{"formula": "BaHfAu2Ga2", "sg": "P-6m2", "xc": "r2SCAN", "heat of formation [eV per atom]": -0.67}
{"formula": "tetragonal Ca₂InNSr", "sg": "No. 123", "xc": "r²SCAN+rVV10", "heat of formation [eV per atom]": -0.73}
{"formula": "rhombohedral Ag₃Cd₃Ga₁₁Te₂₀", "sg": "No. 146", "xc": "r²SCAN+rVV10", "heat of formation [eV per atom]": -0.36}
{"formula": "CoNi2CuN", "sg": "P4/mmm", "xc": "r2SCAN", "heat of formation [eV per atom]": 0.01}
{"formula": "tetragonal ordered CdS₀.₂Se₀.₈", "sg": "No. 87", "xc": "PBEsol", "heat of formation [eV per atom]": -0.48}
{"formula": "hexagonal CaGa₆Ni₄", "sg": "No. 187", "xc": "r2SCAN", "heat of formation [eV per atom]": -0.40}
{"formula": "monoclinic Fe₂O₅V", "sg": "No. 15", "xc": "r²SCANh", "heat of formation [eV per atom]": -2.08}
{"formula": "triclinic AlSeTe₃YZn", "sg": "No. 1", "xc": "PBEsol", "heat of formation [eV per atom]": -0.73}